Computed values

1. PaUTi2O8 (P1): r2SCAN+U shifted to the HSE06 gap refractive index in the long-wavelength limit 2.42, ε_∞ 5.86, n(589 nm) 2.53, long-wavelength refractive-index anisotropy 0.120, birefringence value (Δn) at λ = 589 nm 0.665, direct absorption edge (α = 1 μm⁻¹) 1.62 eV
2. Hf2RuTi2 (R-3m, no. 166): WC density of states within about 0.2 eV of the Fermi energy 0.732 states/eV per atom
3. RhSr3 (Cmcm, no. 63): r2SCAN+rVV10 compression modulus 21 GPa
4. SrB2PtO6 (R-3), at 8 GPa: r²SCAN theoretical E_g^dir 3.013 eV
5. CsMo3S3 (P63/m, no. 176): HSE06 with spin–orbit coupling intrinsic Seebeck coefficient along the a axis at 300 K 17 μV/K, intrinsic Seebeck coefficient along the a axis at 600 K 15 μV/K, intrinsic Seebeck coefficient along the a axis at 900 K -4 μV/K, S_c (undoped, 300 K) 0 μV/K, S_c (undoped, 600 K) -2 μV/K, S_c (undoped, 900 K) -2 μV/K
6. AgCl6Fr2Mo (Fm-3m, no. 225), lattice fixed to that of Fr2MoAgBr6: optPBE-vdW highest spin moment of any atom 2.486 μ_B
7. CuAl5Te8 (C2): r2SCAN+rVV10 Te a-axis RMS displacement at 298 K 0.110 angstrom, r.m.s. amplitude of vibration of tellurium parallel to the b axis at 298 K 0.110 angstrom, r.m.s. amplitude of thermal vibration of Te along the c-axis at T = 298 K 0.109 angstrom
8. AgCu2PS4 (Pmn21), silver-site neodymium: DD-RSH-CAM (remark: further charges may be stable; 4f levels left out) E(0/2+) - E_VBM 1.49 eV, E_CBM - E(0/2+) 1.37 eV
9. AgI3Li2 (Cc, no. 9): r2SCAN+rVV10 main component V_zz of the EFG tensor at Ag 0.31 ×10²¹ V/m², asymmetry parameter η of the Ag EFG tensor 0.22
10. LuCmV2O8 (I-4m2, no. 119): r²SCAN shortest V–O bond length 1.71 angstrom, shortest Lu–O bond length 2.29 angstrom, shortest Cm–O bond length 2.34 angstrom
11. HfO6SnSr2 (P21/c, no. 14), at T = 600 K: r²SCAN median free path ℓ of the phonons that carry heat 13 nm, median group velocity of heat-carrying phonons 3.0 km s⁻¹, κ-weighted median phonon relaxation time 3.8 ps
12. Cu7HgO32W8 (C2, no. 5): r2SCAN+U magnetic moment 0.02 μB/atom
13. MnO6PtSb (Pc, no. 7): r2SCAN+U unsigned on-site spin magnetic moment (Mn, w/ SOC) 3.34 μ_B, total spin magnetic moment with spin-orbit coupling 4.00 μB per formula unit
14. TbCl2F (C2/c): r²SCAN vibrational free energy at 50 K 34 meV per atom, vibrational free energy at 100 K 31 meV per atom, vibrational free energy at 200 K 13 meV per atom, vibrational free energy at 298 K -16 meV per atom, vibrational free energy at 600 K -145 meV per atom, vibrational free energy at 1000 K -376 meV per atom
15. Pb2TeS (R-3m): r2SCAN+rVV10 crystal density 7.93 g/cm^3, decomposition energy (negative if stable) 22 meV per atom, cohesion energy 3.48 eV atom⁻¹
16. Ag2CoCs2MgS4 (C222, no. 21): HSE06 strong-absorption edge at α = 10 × 10⁴ cm⁻¹ 3.908 eV, spectral reflectance at 589 nm 13.17 %, n(589 nm) 2.139, k (589 nm) 0.000, n(193 nm) 2.039, k (193 nm) 1.370
17. IrPd2Sc4Zn (R-3m, no. 166): r²SCAN C11 183 GPa, C12 91.7 GPa, C13 84.6 GPa, C33 184 GPa, C44 45.5 GPa, C14 -4.0 GPa
18. Ni2FeTe3 (P21/m): r2SCAN+rVV10 modulus of rigidity (G) 19.3 GPa, Young's modulus E 49.6 GPa, Poisson ratio 0.28, crystal density 7.26 g/cm^3, bulk modulus 35.2 GPa, A_U 1.0
19. AgKO (I4/mmm, no. 139): r2SCAN, of the electrons alone, at long wavelengths linear birefringence 0.228, refr. index 1.911
20. Ag2CdSnS4 (Pmn21): r2SCAN+rVV10 upper limit of the phonon spectrum 366 1/cm, maximum ω_LO(Γ) 366 1/cm, mean phonon frequency 171 1/cm, Debye temperature θ_D from the average phonon frequency 328 K, maximum phonon gap 56 1/cm, zero-point energy 31.8 meV per atom
21. YSnGe2 (P4/mmm): r²SCAN ε″ (interband, 0.5 eV) 93, ε″ (interband, 0.75 eV) 88, ε″ (interband, 1 eV) 50, ε″ (interband, 1.25 eV) 33, ε″ (interband, 1.5 eV) 28, ε″ (interband, 2 eV) 23
22. NbScW4 (F-43m, no. 216): r²SCAN absorption cross section per particle volume (C_abs/V) for a small sphere immersed in water, 400 to 700 nm 9.1 μm²/μm³, absorption cross section per particle volume (C_abs/V) for a small sphere immersed in water, 700 to 1350 nm 2.9 μm²/μm³
23. P63/mmc AuSn(10-10) on P-6m2 WC(10-11), fit 4: r2SCAN+rVV10 ideal work of separation (W_sep) 2.44 J m-2, closest atomic contact across the interface 2.29 angstrom, work function difference (AuSn minus WC) 0.183 eV
24. Li2MgO6Pt2 (C2/m, no. 12): r²SCAN E_form -1.52 eV atom⁻¹